DFT-LDA run on (10-10) Y2ZrIr3 surface (#194), 9.8 Å film (remark: doubtful: it includes the strain energy of another functional's geometry) finished: γ_surf = 2.29 J m⁻²
r2SCAN+rVV10 run on (01-18) ZnGaPS surface (#160) finished: γ_surf = 0.87 J m⁻²
r2SCAN meta-GGA run on (110) FeNiAl2 surface (#123), top layer half a plane of FeNi, then 2 Al finished: γ_surf = 2.59 J m⁻²
r2SCAN meta-GGA run on (130) Ca4RhIn surface (#15) finished: γ_surf = 0.69 J m⁻²
r2SCAN meta-GGA run on (10-10) Th2PbC surface (#194) finished: γ_surf = 1.04 J m⁻²
r2SCAN meta-GGA run on (20-21) TaRu7 surface (#187) finished: γ_surf = 2.96 J m⁻²
r2SCAN meta-GGA run on (20-21) Mg3Ag surface (#194) finished: γ_surf = 0.83 J m⁻²
r2SCAN meta-GGA run on (012) MoMn3B4 surface (#6) finished: γ_surf = 2.54 J m⁻²